* MnNa₂Se₂ (Ibam, No. 72): r2SCAN+rVV10 computed E_g^dir 2.56 eV